DFT results

| Formula | Symmetry | System | Method | Result |
|---|---|---|---|---|
| PdMo8 | I4/mmm | - | r²SCAN | softest optical mode frequency at q = 0 (negative if unstable) 90.37 cm⁻¹ |
| Sc4Sb3Se | Pmm2 | - | SevenNet-l3i5 (machine-learned potential) | softest optical mode frequency at q = 0 (negative if unstable) 59.35 cm⁻¹ |
| CdAl4As4S | R3m | +0.75% biaxial strain in the (0001) plane | r²SCAN | softest optical mode frequency at q = 0 (negative if unstable) 42.15 cm⁻¹; lattice thermal conductivity (κ_xx + κ_yy + κ_zz)/3 at 300 K 19.92 W/m·K; phonon thermal conductivity perpendicular to the c-axis at 300 K 25.92 W/m·K; Tr(κ_L)/3 at 300 K with zero isotopic mass variance 20.17 W/m·K |
| TaLaCa2O6 | R-3 | - | PBEsol | softest optical mode frequency at q = 0 (negative if unstable) 117.1 cm⁻¹; relative permittivity ε_r (electronic contribution, averaged over directions) 4.435; zero-frequency electronic refractive index (directional average) 2.106; birefringence n_∥ − n_⊥ relative to the optic axis -0.004 |
| HP-clinoenstatite magnesium metasilicate | - | 8 GPa | HSE06 | softest optical mode frequency at q = 0 (negative if unstable) 171.8 cm⁻¹ |
| cristobalite-type aluminium orthophosphate | I-4 | +2.25% [100] uniaxial strain | r²SCAN | softest optical mode frequency at q = 0 (negative if unstable) 107.2 cm⁻¹ |
| Hg2Cd5S6Se | Imm2 | - | Stillinger-Weber (force field) | softest optical mode frequency at q = 0 (negative if unstable) 40.10 cm⁻¹ |
| Hf2CdC | R-3m | - | PBEsol | softest optical mode frequency at q = 0 (negative if unstable) 76.74 cm⁻¹ |
| SnInS3 | P-31m | using the InGeS3 cell parameters | rVV10 | softest optical mode frequency at q = 0 (negative if unstable) 41.79 cm⁻¹ |
| NbHf3N4 | Pmmm | - | MACE-MPA-0 (machine-learned potential) | softest optical mode frequency at q = 0 (negative if unstable) 54.79 cm⁻¹ |
| hafnium(IV) sulfide | P63mc | - | r²SCAN+rVV10 | softest optical mode frequency at q = 0 (negative if unstable) 19.05 cm⁻¹ |
| ZrSi3C4 | R3m | - | MACE-MPA-0 (machine-learned potential) | softest optical mode frequency at q = 0 (negative if unstable) 31.48 cm⁻¹ |
| AlHgSBr | P3m1 | - | PET-MAD-S 1.6+D3(BJ) (machine-learned potential) | softest optical mode frequency at q = 0 (negative if unstable) 21.14 cm⁻¹ |
| B20 CoSi | P213 | -2.4% uniaxial strain along [110] | PBEsol | softest optical mode frequency at q = 0 (negative if unstable) 204.4 cm⁻¹ |
| AlCo3 | Fm-3m | - | EAM (force field) | softest optical mode frequency at q = 0 (negative if unstable) 200.8 cm⁻¹ |
| Pd2CuSn | I4/mmm | -4.5% biaxial strain in the (010) plane, other dimensions held | PBEsol | softest optical mode frequency at q = 0 (negative if unstable) 132.6 cm⁻¹ |
| In2CuAgSe4 | I-4 | +4.5% shear deformation between [001] and [100] | LDA | softest optical mode frequency at q = 0 (negative if unstable) 41.10 cm⁻¹ |
| TiNbIn2 | P4/mmm | - | PBEsol | softest optical mode frequency at q = 0 (negative if unstable) 134.2 cm⁻¹; phonon contribution to the basal-plane electrical resistivity at 300 K 17.36 μΩ-cm; c-axis resistivity due to electron-phonon scattering at 300 K 18.23 μΩ-cm; electron-phonon coupling constant λ 0.287; electron mean free path at 300 K 8.913 nm |
| BiCaBaPO6 | R3 | - | PBEsol | softest optical mode frequency at q = 0 (negative if unstable) 122.6 cm⁻¹; relative permittivity ε_r (electronic contribution, averaged over directions) 5.241; zero-frequency electronic refractive index (directional average) 2.289; birefringence n_∥ − n_⊥ relative to the optic axis -0.100 |
| AgCoV4 | P4/mmm | - | HSE06 | softest optical mode frequency at q = 0 (negative if unstable) 45.67 cm⁻¹ |
| LaRhNiZn | R3m | - | PBEsol | softest optical mode frequency at q = 0 (negative if unstable) 71.61 cm⁻¹; phonon contribution to the basal-plane electrical resistivity at 300 K 26.88 μΩ-cm; c-axis resistivity due to electron-phonon scattering at 300 K 60.95 μΩ-cm; electron-phonon coupling constant λ 0.520; electron mean free path at 300 K 4.131 nm |
| ordered In0.5Al0.5P | P3m1 | - | r²SCAN | softest optical mode frequency at q = 0 (negative if unstable) 81.04 cm⁻¹; lattice thermal conductivity (κ_xx + κ_yy + κ_zz)/3 at 300 K 44.02 W/m·K; phonon thermal conductivity perpendicular to the c-axis at 300 K 49.96 W/m·K; c-axis component of the lattice thermal conductivity tensor at 300 K 32.16 W/m·K; Tr(κ_L)/3 at 300 K with zero isotopic mass variance 44.21 W/m·K |
| BiAlO3 | C2/m | - | HSE06 | softest optical mode frequency at q = 0 (negative if unstable) 72.09 cm⁻¹ |
| GaSrNaF6 | P312 | - | PET-MAD-S 1.6 (machine-learned potential) | softest optical mode frequency at q = 0 (negative if unstable) 44.16 cm⁻¹ |